First-principles data

compound, space group, system, functional, remark, result
tetragonal NbTe4 (100)/tetragonal AlInAs2 (100) [zincblende (110)] interface, -, -, r²SCAN+rVV10, this method failed a lab check: work of separation, separation work 0.44 J/m²
double perovskite Ba2CoWO6, -, -, r²SCAN+U, -, linear pressure coefficient of Eg -25.2 meV/GPa; computed dE_g/d ln V 3.57 eV; computed direct-gap volume deformation potential aV 3.13 eV; d ln M/d ln V -0.01; modulus of hydrostatic compression 141 GPa
sodium calcium titanium chloride NaCa2TiCl8, "P2/m, monoclinic", -, r²SCAN+U+rVV10 shifted to the HSE06 gap, -, "n (λ = 589 nm, E at 34° to c) 1.75; n (λ = 589 nm, E at 34° to a) 1.77; index of refraction along b at a wavelength of 589 nm 1.79"
Ta2MoFe intermetallic, "Fm-3m, cubic", -, DFT (r2SCAN), -, mean atomic volume 15 A^3/atom
Zr3FeCu, C2/m, "(100) surface, 11.8 Å film", DFT (r2SCAN), -, electron work function 2.8 eV
Ti3CrN4, R-3m, -, PBEsol+DMFT, -, largest lasting magnetic moment of any d shell in the paramagnetic regime 1.826 Bohr magnetons; largest instantaneous d-shell magnetic moment 2.394 Bohr magnetons
As1 Bi1 O3, "P21/c, monoclinic", -, DFT (r2SCAN), -, electron effective mass m* 0.88 m_e
cesium rubidium indium phosphide Cs2RbInP2, "Ibam, orthorhombic", P(i) defect, hybrid DFT (HSE06), -, (2+/+) CTL above the VBM 0.10 eV; (2+/+) CTL below the CBM 1.46 eV; (+/0) CTL above the VBM 0.48 eV; (+/0) CTL below the CBM 1.08 eV; (0/-) CTL above the VBM 1.21 eV; (0/-) CTL below the CBM 0.34 eV
terbium copper antimonide Tb3Cu3Sb4, "I-43d, cubic", Sb(i) defect, r²SCAN with HSE06 band edges, further charges may be stable; 4f levels left out, (+/0) CTL above the VBM 0.57 eV; (+/0) CTL below the CBM 0.01 eV
Sc4Ir3Ga intermetallic, "P4/mmm, tetragonal", -, DFT (r2SCAN), -, "intraband plasma frequency 3.98 eV; Fermi-surface rms average of vF 5.24 ×10⁵ m/s; ρ0 × λ 17.1 ×10⁻¹⁶ Ω m²; minimum plasma frequency 3.46 eV; ωp,max 4.22 eV; resistivity × MFP along the best axis 15.1 ×10⁻¹⁶ Ω m²"
WPt2Cu intermetallic, "P4/mmm, tetragonal", -, SevenNet-l3i5 (machine-learned potential), doubtful: it relaxed to a cell whose proportions differ from the given one's by over 8%; without LO-TO splitting, highest optical phonon frequency at Γ 216 cm^-1
La8GaGe2, C2/m, -, DFT (r2SCAN), -, per-atom electron population of the occupied La(5d) states 2.3; barycentre of the filled part of the La 5d band referenced to the Fermi energy -1.35 eV; per-atom electron population of the occupied La(4f) states 0.1; barycentre of the filled part of the La 4f band referenced to the Fermi energy -0.97 eV; per-atom electron population of the occupied Ga(4s) states 1.2; barycentre of the filled part of the Ga 4s band referenced to the Fermi energy -5.91 eV
ordered Sn0.25Si1.25Ge0.5C, "P3m1, trigonal", -, SevenNet-0 (machine-learned potential), -, shear modulus (VRH average) 48.94 GPa; E_VRH 129.5 GPa; single-crystal elastic constant C11 189.8 GPa; single-crystal elastic constant C12 79.67 GPa; single-crystal elastic constant C13 86.00 GPa; single-crystal elastic constant C33 216.4 GPa
Ag4 Ba2 Ca2 F4 S3 Te1, "I4mm, tetragonal", -, hybrid DFT (HSE06), -, mean atomic volume 20 A^3/atom
Fe7Rh, Im-3m, -, DFT (r2SCAN), -, intraband plasma frequency 5.26 eV; Fermi-surface rms average of vF 4.06 ×10⁵ m/s; ρ0 × λ 10.1 ×10⁻¹⁶ Ω m²; current spin polarization 49 %
LuBiO4, C2/c, -, HSE06+D3, -, E_form -2.1 eV per atom